First-principles data

DFT-r2SCAN run on G-phase Hf6Co16Si7, (110) face finished: surface energy per unit area = 2.47 J m-2